Q: What does DFT-r2SCAN give for ordered LiTa0.75Nb0.25O3 in R3, No. 146 (at 300 K)?
A: The κ_lat is 4.6 W/m·K, the lattice thermal conductivity κ_pure of isotopically pure material is 4.6 W/m·K, the lattice thermal conductivity including grain-boundary scattering (100 nm grains) is 3.6 W/m·K, the lattice component of thermal diffusivity is 1.5 mm²/s, the volumetric heat capacity at constant volume is 2.98 MJ/(m³ K) and the anharmonic phonon linewidth as a percentage of phonon frequency (weighted by heat capacity) is 2.7.

Q: What does PET-OMAD-S (machine-learned potential) give for K2PbSe2 (potassium lead selenide) in P-3m1, No. 164?
A: The bulk modulus K is 25 GPa.

Q: What does r²SCAN + spin-orbit coupling give for Ba3Lu2Zn5O11 (barium lutetium zinc oxide) in F-43m, No. 216?
A: The spin-orbit split-off energy is 0.11 eV, the hole-band spin splitting is 0.00 meV and the SOC-induced conduction-band spin splitting is 0.00 meV.

Task: estimate the r²SCAN+rVV10 result for Sr4SeBr6 in P42/nmc.
Answer: main component Vzz of the EFG tensor at Sr -5.77 ×10²¹ V/m², asymmetry parameter η of the Sr EFG tensor 0.03, size of the Sr NMR quadrupolar coupling CQ 42.6 MHz, maximum strontium nuclear quadrupole resonance (NQR) frequency 7.09 MHz, main component Vzz of the EFG tensor at Se 1.89 ×10²¹ V/m² and asymmetry parameter η of the Se EFG tensor 0.00

Q: What does DFT-r2SCAN give for Cs3ReO5 (cesium rhenium oxide) in Cmcm, No. 63?
A: The electron effective mass along c is 2.2 m0, the electron mass parallel to the a-axis is 2.3 m0 and the electron effective mass along b is 2.5 m0.

Q: What does DFT-r2SCAN give for Au5Ge2Bi2 in C2/m?
A: The plasma frequency ωp is 4.17 eV, the RMS Fermi velocity is 7.08 ×10⁵ m/s, the ρ0 × λ is 21.0 ×10⁻¹⁶ Ω m², the ħω_p,min is 3.35 eV, the ħω_p (max) is 4.89 eV and the ρ0λ along the best axis is 15.2 ×10⁻¹⁶ Ω m².

Q: What does r²SCAN+rVV10 give for ZnTiF6·6H2O in R-3?
A: The electron occupation of the 1s subshell per hydrogen atom is 0.3, the mean energy of the filled hydrogen 1s states measured from the valence band edge is -6.68 eV, the electron occupation of the 2p subshell per fluorine atom is 5.6 and the mean energy of the filled fluorine 2p states measured from the valence band edge is -3.13 eV.

Q: What does r²SCAN with HSE06's opening give for a-SiO2/largely crystalline HfO2 with a layer of TeO_x at an areal cation density of 10.9×10¹⁴/cm² (remark: a learned potential made the glass; this method failed its lab check)?
A: The calculated slab Eg is 3.629 eV.